r2SCAN run on Nb₄SiC₂As (P6̄m2) finished: mean Bader charge (Nb) = 1.43 e, mean Bader charge (Si) = -0.93 e, mean Bader charge (C) = -1.85 e, mean Bader charge (As) = -1.11 e
PET-MAD-S 1.6 (machine-learned potential) run on calcium molybdate (CaMoO₄) (I4₁/a), at p = 16 GPa finished: bulk modulus = 153 GPa; vs expt.: CaMoO4 (I41/a) at ambient pressure: bulk modulus 80 GPa
r2SCAN run on MgTiRhIn (P4mm) finished: mean Bader basin volume (Mg) = 6.3 Å³, mean Bader basin volume (Ti) = 10.9 Å³, mean Bader basin volume (Rh) = 25.6 Å³, mean Bader basin volume (In) = 28.0 Å³
r2SCAN run on LaRh6Ge4 (P-6m2) (remark: metallic, and in good metals electrons carry most of the heat) finished: electronic thermal conductivity by Wiedemann Franz at 300 K = 26 W/(m K), bulk over shear modulus = 2.30, longitudinal sound speed = 5.46 km/s, transverse sound speed = 2.86 km/s, mean sound speed = 3.20 km/s, Debye temperature = 381 K, minimum lattice thermal conductivity = 0.99 W/(m K)